Simulation summary

r2SCAN with HSE06 band edges predicts that Si-site P in Ga2SrSi2O8 (C2/c) (site 8f at 0.08 0.14 0.51, in the growth that favours it most) has an E_form (EF at midgap) of -0.26 eV.

HSE06 + SOC gives AuAgTe (C2/m) an undoped electrical conductivity over relaxation time along the third principal axis at 300 K of 65 ×10¹⁸ per Ω m s, an undoped electrical conductivity over relaxation time along the third principal axis at 600 K of 66 ×10¹⁸ per Ω m s and an undoped electrical conductivity over relaxation time along the third principal axis at 900 K of 68 ×10¹⁸ per Ω m s.

r2SCAN gives chromium nitride (10-11) (P-6m2) (top layer N, then Cr) a workfunction of 4.72 eV.

r2SCAN+U gives Na3Mn3GeO8 (C2/m) a mean Bader basin volume V_Bader of Na of 7.9 Å^3, a mean Bader basin volume V_Bader of Mn of 8.3 Å^3, a mean Bader basin volume V_Bader of Ge of 6.3 Å^3 and a mean Bader basin volume V_Bader of O of 14.1 Å^3.

r2SCAN+DMFT at 600 K with a fixed double counting, paramagnetic gives Mn4Fe3Al2 (P-1) (double counting: fixed, kelvin: 600) a theoretical paramagnetic-phase band gap from dynamical mean-field theory of 0.0 eV, a largest long-time local moment (z component, paramagnetic DMFT) of 2.59 μB and a maximum DMFT instantaneous local moment √⟨m_z²⟩ of 3.07 μB.

r2SCAN gives Y2Mg3Ru2 (C2/m) a compression modulus of 64 GPa.

PBEsol predicts that Rh4Ir5 (001) (I4/mmm) (5.7 Å film) has a workfunction of 5.28 eV.

SCAN predicts that HfAu2Cs2Se4 (C222) has a hole effective mass (harmonic mean over directions) of 0.631 m_0.

r2SCAN predicts that Y2NiCu (P21/m) has a volume-specific absorption cross-section σ_abs/V of a small sphere in H₂O (400–700 nm) of 21 μm²/μm³ and a volume-specific absorption cross-section σ_abs/V of a small sphere in H₂O (700–1350 nm) of 6.1 μm²/μm³.

r2SCAN+rVV10 gives Y5Sb4Se (Immm) a hyperbolic bandwidth of 0.00 eV and an average imaginary part of the interband relative permittivity (800–2500 nm) of 3.2.

r2SCAN gives the (010) surface of Gd2MoO6 (C2/c) (ending in 2 O over 2 O, 2 O and 3 Gd) a local magnetic moment of the topmost Gd atoms of 6.75 μB.

r2SCAN+rVV10 and r2SCAN gives Ga2Na2GeSe6 (Fdd2) an electron polaron coupling constant α of 1.07, a polaron binding energy E_pol (electron) of 24 meV, a polaron-renormalized electron effective mass of 0.31 m_0, a valence-band Fröhlich constant of 2.01, a polaron binding energy Ep (holes) of 44 meV and a polaron mass for holes of 1.2 m_0.

r2SCAN gives La2Rh2PtSi3 (Amm2) a number of electrons in occupied 5d states per La atom of 2.1, an occupied La 5d band centre relative to EF of -2.88 eV, a number of electrons in occupied 4f states per La atom of 0.2, an occupied La 4f band centre relative to EF of -2.19 eV, a number of electrons in occupied 4d states per Rh atom of 8.3 and an occupied Rh 4d band centre relative to EF of -3.28 eV.

r2SCAN predicts that the (331) surface of PbF2 (Fm-3m) (ending in F over Pb) has an outward shift δz of outer F atoms with respect to mid-slab of -0.23 Å.

r2SCAN predicts that InCaF3 (R3m) has a linear pressure coefficient of Eg of -25.7 meV/GPa, a theoretical band gap volume deformation potential of 0.82 eV, a theoretical slope of the minimum direct gap vs. ln(V/V0) of 0.75 eV and a bulk modulus (K) of 31.9 GPa.

r2SCAN+U predicts that AlIn2FeO6 (R3) has a r.m.s. amplitude of thermal vibration of O along the c-axis at T = 298 K of 0.074 Å and a square root of the mean-square displacement (MSD) of O along an axis normal to c at 298 K of 0.067 Å.

r2SCAN+rVV10 with HSE06 band edges predicts that KAlF4(001) on a K2PdCl4(001) substrate has a valence band offset (KAlF4 relative to K2PdCl4) of -3.04 eV and a conduction band offset (KAlF4 relative to K2PdCl4) of 3.61 eV.

r2SCAN gives K8Pd3H8 (C2/m) a number of electrons in occupied 3p states per K atom of 6.0, an occupied K 3p band centre relative to the VBM of -14.76 eV, a number of electrons in occupied 4d states per Pd atom of 9.6, an occupied Pd 4d band centre relative to the VBM of -1.71 eV, a number of electrons in occupied 1s states per H atom of 1.4 and an occupied H 1s band centre relative to the VBM of -3.24 eV.

r2SCAN+rVV10 with HSE06 band edges predicts that PdSe2(001) on a BaCu2O2(001) substrate has a valence band offset (PdSe2 relative to BaCu2O2) of 0.612 eV.

PBEsol gives GaAl5 (C2) an enthalpy of formation of 0.25 eV/atom.

r2SCAN+U predicts that IrScMnO6 (P-31c) has a μ_0M_s of 0.12 T and a spin polarization of the density of states at the Fermi level of 88 %.

r2SCAN+rVV10 with HSE06 band edges predicts that interstitial H in Ba2MgBiSb (Cmc21) (in the growth that favours it most) has an energy of formation for net charge +1 with the electron chemical potential at the VBM of 0.89 eV and an energy of formation for net charge -1 with the electron chemical potential at the VBM of 1.74 eV.

r2SCAN+rVV10 predicts that FrP7 (Pbcm) has an enthalpy of formation of -0.24 eV/atom.

r2SCAN gives a neutral Pd vacancy in Pd2B (Pnnm) (Pd-rich) a formation energy of 2.20 eV.